Simulation summary

Task: estimate the DFT-r2SCAN result for the (100) face of CP<sub>2</sub>Sc<sub>5</sub> [Pbam, orthorhombic] (top layer Sc, then Sc and P).
Answer: mean in-plane tensile surface stress 1.2 N/m

Task: estimate the r2SCAN+rVV10 result for the (20-3) face of BiSe<sub>2</sub> [C2/m, monoclinic] (top layer Se, then Se and Se).
Answer: mean in-plane tensile surface stress 0.7 N/m

Q: What does DFT-r2SCAN give for the (100) surface of Y2MgZn4 [C2/m] (ending in half a plane of Mg over Zn)?
A: The mean in-plane tensile surface stress is 1.2 N/m.

Q: What does r2SCAN+rVV10 give for the (100) surface of In4Te3 [Pnnm] (ending in In over In and InTe3)?
A: The mean in-plane tensile surface stress is -0.3 N/m.

Task: estimate the DFT-r2SCAN result for the (101) face of GeRh<sub>2</sub>Sc [I4/mmm, tetragonal] (top layer a half layer of Sc, then Rh).
Answer: mean in-plane tensile surface stress 2.3 N/m

Task: estimate the DFT-r2SCAN result for the (100) face of bcc Tl (top layer Tl, then Tl).
Answer: mean in-plane tensile surface stress 0.2 N/m

Task: estimate the DFT-r2SCAN result for the (001) face of AlFeSi<sub>2</sub> [Cmcm, orthorhombic] (top layer Si, then FeAl).
Answer: mean in-plane tensile surface stress -1.4 N/m

Task: estimate the r2SCAN+rVV10 result for the (100) face of TeTh [Pm-3m, cubic] (top layer a half layer of Te, then Th).
Answer: mean in-plane tensile surface stress 2.2 N/m

Task: estimate the DFT-r2SCAN result for the (20-1) surface of Bi2MgO4 [C2/m] (ending in Bi over O).
Answer: mean in-plane tensile surface stress -0.4 N/m

Task: estimate the DFT-r2SCAN result for the (110) face of B<sub>3</sub>CoTi [Cmcm, orthorhombic] (top layer Ti, then Co).
Answer: mean in-plane tensile surface stress 1.6 N/m

Task: estimate the DFT-r2SCAN result for the (10-11) face of ordered Zr<sub>0.5</sub>Ti<sub>0.5</sub>N [R-3m, rhombohedral] (top layer a half layer of Zr, then N).
Answer: mean in-plane tensile surface stress 1.6 N/m

Task: estimate the DFT-r2SCAN result for the (001) face of C<sub>2</sub>Ca [I4/mmm, tetragonal] (top layer C, then Ca).
Answer: mean in-plane tensile surface stress 0.3 N/m